Calculated properties

With DFT (PBEsol), we obtain for CaCu2As2 (I4/mmm, no. 139) a volume of the conventional unit cell of 174.1 Å³, a number of atoms in the cell of 10 and a volume per atom of 17.41 Å³.